interface between Cd and InGaAs₂(001) | r²SCAN | γ_int: 0.562 J/m2
NiSi2 on Si(001), with segregated P | r²SCAN | γ_int: 0.54 J/m2
TaSn2 on ZnSe(001) | r²SCAN | γ_int: 0.67 J/m2
Cr on Ge(001) | r²SCAN | γ_int: 1.38 J/m2
interface between ZrVSi and Cd₂SeTe(001) | r²SCAN | γ_int: -0.13 J/m2
interface between Cu and GaAs(110) | r²SCAN | γ_int: 1.10 J/m2
interface between MoNi₄ and GaN(101̄0) | r²SCAN | γ_int: 2.42 J/m2
interface between Hf₅Si₃ and Si(110), with C segregation | r²SCAN | γ_int: 0.82 J/m2
interface between ZrPd₃ and SiGe(110) | r²SCAN | γ_int: 0.82 J/m2
interface between ScZn and ZnO(0001̄) | r²SCAN | γ_int: -3.49 J/m2
HfNi2Si2 on AlGaN2(000-1) | r²SCAN | γ_int: 0.52 J/m2
interface between LaGa₂ and GaP(001) | r²SCAN | γ_int: 0.17 J/m2
interface between Er₃Si₅ and Si(111), with Ag segregation | r²SCAN | γ_int: 0.70 J/m2
WGe2 on α-Ga2O3(0001) | r²SCAN | γ_int: 1.48 J/m2
VIr on Ge(001) | r²SCAN | γ_int: 1.13 J/m2
interface between Ba and ZnS(001) | r²SCAN | γ_int: -4.11 J/m2
interface between ZrMo₂ and AlN(0001̄) | r²SCAN | γ_int: 1.65 J/m2
interface between Zr₅Si₃ and GaP(001) | r²SCAN | γ_int: 0.12 J/m2
interface between NiSb and ZnTe(110) | r²SCAN | γ_int: 0.83 J/m2
Ta on CdTe(001) | r²SCAN | γ_int: 0.69 J/m2
interface between CoSi₂ and AlGaN₂(0001) | r²SCAN | γ_int: 1.51 J/m2
interface between HfSi₂ and InGaAs₂(110) | r²SCAN | γ_int: -0.01 J/m2
Mg2La on AlN(0001) | r²SCAN | γ_int: 1.36 J/m2
ScP on α-Ga2O3(11-20) | r²SCAN | γ_int: -2.77 J/m2
interface between WGe₂ and AlAs(110) | r²SCAN | γ_int: 1.16 J/m2
interface between In and AlSb(001) | r²SCAN | γ_int: 0.33 J/m2
interface between La and AlGaSb₂(110) | r²SCAN | γ_int: -2.99 J/m2
interface between Ba and AlSb(001) | r²SCAN | γ_int: -2.53 J/m2
interface between MoAl₅ and AlGaN₂(0001̄) | r²SCAN | γ_int: -2.10 J/m2
interface between V₃Pd and Ga₂AsP(001) | r²SCAN | γ_int: 0.14 J/m2
interface between Nb₃Au and F-terminated diamond(001) | r²SCAN | γ_int: -1.95 J/m2
HfRu on F-terminated diamond(110) | r²SCAN | γ_int: -4.39 J/m2